Formula & Method & Valence offset (film less substrate) [eV] & Conduction offset (film less substrate) [eV] \\
\hline
P-3m1 TiS2(0001) on P63mc MgTe(10-10) & r2SCAN+rVV10 with HSE06 band edges & 0.398 & -2.10 \\